| Compound | Symmetry | Case | Theory | Calculated band gap [eV] |
|---|---|---|---|---|
| ordered Mg$_{0.75}$Hg$_{0.25}$S$_{0.75}$Se$_{0.25}$ | Amm2, No. 38 | same cell size and shape as Cd$_{3}$HgS$_{3}$Se | HSE12s | 2.41 |